DFT results

Crystal & Space group & experiment & Method & E$_f$ [eV per atom] \\
\hline
shimazakiite-4O (Ca$_2$B$_2$O$_5$) & - & Ca2B2O5 (phase not stated): formation enthalpy = -3.14 eV/atom (298 K) & DFT-r2SCAN & -3.07 \\
Au8 Cu4 La1 & I4/mmm, No. 139 & - & DFT-r2SCAN & -0.30 \\
Al1 F5 Mn1 & Cmcm, No. 63 & - & r²SCAN+U & -3.47 \\
Cl1 F1 Ra1 & P4/nmm, No. 129 & - & r²SCAN+rVV10 & -3.62 \\
L10 TaIr & - & - & r²SCAN+rVV10 & -0.65 \\
Al2 As2 In2 N1 P1 & C2, No. 5 & - & PET-OMAD-S (machine-learned potential) & -0.30 \\
Cl5 Lu2 O2 & Cmmm, No. 65 & - & DFT-r2SCAN & -1.73 \\
B8 Ca1 Nb2 Zr1 & Immm, No. 71 & - & BEEF-vdW & -0.71 \\